Simulation summary

Within r2SCAN+U, Ni6OF11 in #8 is found to have a shortest Ni–O distance of 1.92 Å and a shortest Ni–F distance of 1.98 Å.
Within r2SCAN, Ti2IrPt in #65 is found to have a shortest Ti–Ir distance of 2.74 Å and a shortest Ti–Pt distance of 2.74 Å.
Sc2Pt4AlSi3 in #115 was studied in r2SCAN, where its shortest Pt–Si distance equals 2.31 Å, its shortest Pt–Al distance equals 2.47 Å and its shortest Sc–Si distance equals 2.98 Å.
Within r2SCAN+rVV10, Na3Nd2AcTe6 in #12 is found to have a shortest Na–Te distance of 3.18 Å, a shortest Nd–Te distance of 3.18 Å and a shortest Ac–Te distance of 3.30 Å.
Within r2SCAN, LaNb2Fe9 in #166 is found to have a nearest-neighbour spacing d(Fe–Fe) of 2.40 Å, a shortest Nb–Fe distance of 2.82 Å and a shortest La–Fe distance of 2.89 Å.
AgGaCr4Se8 in #216 was studied in r2SCAN, where its shortest Ga–Se distance equals 2.47 Å, its shortest Cr–Se distance equals 2.48 Å and its shortest Ag–Se distance equals 2.55 Å.
C12H22ClNO4 in #4 was studied in r2SCAN+rVV10, where its shortest H–O distance equals 1.00 Å, its shortest H–N distance equals 1.04 Å, its shortest C–H distance equals 1.09 Å, its shortest C–O distance equals 1.21 Å and its shortest H–Cl distance equals 2.03 Å.
Mg3Ga2S6 in R3 was studied in r2SCAN, where its shortest Ga–S distance equals 2.29 Å and its shortest Mg–S distance equals 2.34 Å.
Sc5Mg4Pd2 in #55 was studied in r2SCAN, where its shortest Sc–Pd distance equals 2.68 Å, its shortest Mg–Pd distance equals 2.90 Å and its shortest Sc–Mg distance equals 3.10 Å.
HfFeB4 in #55 was studied in r2SCAN, where its nearest-neighbour spacing d(B–B) equals 1.69 Å, its shortest Fe–B distance equals 2.14 Å and its shortest Hf–B distance equals 2.48 Å.
Tl2Mg(CO3)2 in #148 was studied in r2SCAN+rVV10, where its shortest C–O distance equals 1.29 Å, its shortest Mg–O distance equals 2.06 Å and its shortest Tl–O distance equals 2.54 Å.
Na2Sb4O7 in C2/c was studied in r2SCAN, where its shortest Sb–O distance equals 1.96 Å and its shortest Na–O distance equals 2.29 Å.